With DFT (PBE), we obtain for SmTaON2 (samarium tantalum oxynitride) (P2_12_12_1) (remark: 4f moments left out) a total magnetic moment of 0.00 μB per formula unit.

With r2SCAN+rVV10, we obtain for PdSb2F12 (R-3) (remark: the magnetic order is undecided) a total magnetic moment of 0.00 μB per formula unit.